1. Sc8Zr2In [No. 12]: r²SCAN DOS at EF 1.18 per eV per atom
2. BiCrTe2 [No. 166]: r²SCAN+rVV10 DOS at EF 0.28 per eV per atom